1. FeCoB (Pnma): r²SCAN + spin-orbit coupling magnetic anisotropy constant K 0.30 MJ/m³, magnetic anisotropy energy (MAE) 0.026 meV per magnetic atom, anisotropy field 0.50 T, magnetic hardness parameter κ 0.40, BH_max limit 405 kJ/m³, spin-only saturation magnetization μ₀M_s 1.52 T
2. trigonal Ba2Fe11Ge2O22 (No. 164): r²SCAN+U NN Ge–O separation 1.76 Å, NN Fe–O separation 1.89 Å, NN Ba–O separation 2.94 Å
3. 4H-AlN (P63mc): r²SCAN shifted to the HSE06 gap n⊥c (λ = 589 nm) 2.03, RI at 589 nm (along c) 2.05 [measured: AlN (hexagonal, P63mc): refractive index = 2.11 (at 589 nm, in the basal plane), refractive index = 2.2 (single crystal, at 589 nm, along c)]
4. cubic RhIrZnGe (No. 216): r²SCAN shear modulus 57.5 GPa, tensile modulus 159 GPa, Poisson ratio (ν) 0.38, crystal density 13.2 g/cm^3, B 225 GPa, universal anisotropy index A^U 0.18
5. cubic Mg3ZnO4 (No. 221): r²SCAN+rVV10 shear modulus 121 GPa, tensile modulus 296 GPa
6. monoclinic MnSe5 (No. 10): r²SCAN+rVV10 atomic volume 22.6 Å^3/atom
7. monoclinic Mg4Ag5Au (No. 12): r²SCAN D(EF) with spin-orbit interaction 0.27 per eV per atom
8. tetragonal K2CuAuCl6 (No. 139): PBEsol+DMFT largest screened d-shell local moment in the paramagnetic phase 0.000 μ_B, max. d-shell μ_inst 0.249 μ_B